We ran r2SCAN+U on NiCr₃(OH)₆Cl₂ (#166) and found that its onset of opposite-spin states below the top of the valence band is 2.25 eV and its energy of the other spin channel's band edge above the conduction band minimum is 0.32 eV.

We ran r2SCAN+rVV10 with HSE06 band edges on the Te_Sb defect in chalcostibite CuSbS₂ (remark: further charges may be stable) and found that its transition level ε(-1/+1) measured from the VBM is 0.92 eV and its transition level ε(-1/+1) measured down from the CBM is 0.69 eV.

When MgSnCu3Ag (R3m) is calculated with WC (remark: doubtful: it includes the strain energy of another functional's geometry), the heat of formation is -0.1 eV/atom.

We ran r2SCAN+rVV10 on Sc₂SbTe₃ (#11) and found that its atomic volume is 30 Å^3/atom.